DFT results

formula  symmetry  system  theory  remark  result
BaAuScSe2S  Cmcm, no. 63  -  DFT (r2SCAN)  -  E_hull 93 meV/atom; cohesive energy 4.54 eV per atom; crystal density 6.48 g/cm³; formation enthalpy with spin-orbit coupling -1.625 eV per atom
amorphous In0.64Si0.2Zn0.16O1.52  -  -  r2SCAN+rVV10  a learned potential made the glass  mass per unit volume 5.886 g/cm³; elastic modulus (E) 100.248 GPa; average number of nearest neighbors per cation 5.154; mean nearest-neighbour bond distance 2.055 Å; formation energy per atom -2.035 eV per atom
lithium lanthanum vanadium oxide LiLa2VO6  P-1, no. 2  -  DFT (r2SCAN)  -  volume per atom 14.0 Å3/atom
Ge7Si9  Pm  -  DFT (r2SCAN)  -  mn* at 3° to the bc-plane normal 0.27 m₀; electron effective mass along the b axis 0.49 m₀; effective electron mass at 3° to the c direction 0.66 m₀
Li4OsTcO6  C2  -  DFT (r2SCAN)  -  mean Os spin moment together with the spin it induces in its surroundings 0.89 μ_B; mean Tc spin moment together with the spin it induces in its surroundings 1.9 μ_B
COS  R3m, no. 160  -  HSE06+D3  -  calculated minimum direct band gap 6.24 eV; crystal density 1.54 g/cm³; ΔE vs. competing phases 197 meV/atom
strontium chromium tin oxide SrCr2SnO6  R3, no. 146  evaluated at temperature T = 300 K  r2SCAN+U  -  median mean free path of heat-carrying phonons 130 nm; median group velocity of heat-carrying phonons 3.7 km/s; median lifetime of heat-carrying phonons 26 ps
silver indium aluminum telluride AgIn4AlTe8  P-42m, no. 111  -  hybrid DFT (HSE06)  -  calculated minimum direct band gap 1.21 eV; calculated band gap with SOC 1.00 eV; calculated lowest direct energy gap with spin–orbit effects 1.00 eV
Ag2BeGeTe4  I-4, no. 82  -  HSE06+D3  -  calculated Eg 1.12 eV
1L-PtTe2/RuAl (110) interface  -  -  r2SCAN+rVV10  -  unrelaxed work of separation W_sep 1.87 J m-2; height of the monolayer above the substrate surface 2.46 Å; contact work function 4.86 eV; sheet-induced vacuum level shift -0.162 eV
CoNiGeSi3  R3m  -0.8% uniaxial strain along [0001]  DFT-PBEsol  -  calculated Eg 0.00 eV
hexagonal perovskite Ba5Ta4O15  -  K at the Ba position, 1a position (0, 0, 0), optimal growth conditions for forming this defect  r2SCAN with HSE06 band edges  further charges may be stable  formation energy at the VBM for charge state +1 2.31 eV; formation energy at the VBM for charge state 0 1.40 eV; formation energy at the VBM for charge state -1 2.24 eV
In31MoTe16Se32  Cm, no. 8  -  hybrid DFT (HSE06)  -  calculated Eg 1.57 eV
La2Co3Sn intermetallic  R-3m, no. 166  -  DFT (r2SCAN)  -  reflectance at a wavelength of 450 nm 55 %; reflectance at a wavelength of 550 nm 52 %; reflectance at a wavelength of 633 nm 50 %; reflectance at a wavelength of 650 nm 50 %
ThOTe (001) on top of BaTe3 (001)  -  -  r2SCAN+rVV10  -  separation work 0.22 J m-2; minimum interfacial distance 3.78 Å; dipole potential step across the interface 0.16 eV
calcium hafnium vanadium oxide CaHfV2O8  I-4m2, no. 119  -  DFT (r2SCAN)  signs depend on the cell's orientation  electro-optical coefficient r13 3.98 pm/V; electro-optical coefficient r51 2.70 pm/V
RbCuF3  P4/mbm  -  hybrid DFT (HSE06)  -  calculated minimum direct band gap 4.64 eV
lithium manganese tantalum oxide Li4MnTaO6  C2, no. 5  -  r2SCAN+U  -  net magnetization 0.33 μB per atom
barium magnesium germanide BaMg2Ge2  I4/mmm, no. 139  -  DFT (r2SCAN)  -  crystal density 4.45 g/cm³; ΔE vs. competing phases -13 meV/atom; cohesive energy 3.20 eV per atom; N(EF) 0.18 per eV per atom
Na2Pd(NO2)4  Pna21, no. 33  -  DFT (r2SCAN)  -  effective mass of electrons 4.30 m₀
Sr3P2O2S6  P-3m1, no. 164  -  DFT (r2SCAN)  -  single-crystal elastic constant C11 49.3 GPa; single-crystal elastic constant C12 30.0 GPa; single-crystal elastic constant C13 25.7 GPa; single-crystal elastic constant C33 111 GPa; single-crystal elastic constant C44 12.5 GPa; single-crystal elastic constant C14 -3.8 GPa
rubidium technetium selenide Rb2Tc3Se6  C2/c, no. 15  -  r2SCAN+rVV10  -  E_hull 0.0 meV/atom; cohesive energy 4.32 eV per atom; crystal density 5.66 g/cm³
HfNb2CN2  I4mm, no. 107  -  r2SCAN+D3(BJ)+SOC  -  heat of formation -1.32 eV per atom
silver copper gallium oxide AgCuGa2O4  P-6m2, no. 187  -2.4% (0001) biaxial strain  DFT-PBEsol  -  calculated smallest direct gap 1.145 eV